{"compound": "sodalite-type Li₄Ga₃Si₃O₁₂Cl", "method": "r2SCAN", "rms displacement along one axis at 0 K (Li) [Å]": 0.087, "rms displacement along one axis at 0 K (Ga) [Å]": 0.039, "rms displacement along one axis at 0 K (Si) [Å]": 0.042, "rms displacement along one axis at 0 K (O) [Å]": 0.057, "rms displacement along one axis at 0 K (Cl) [Å]": 0.066}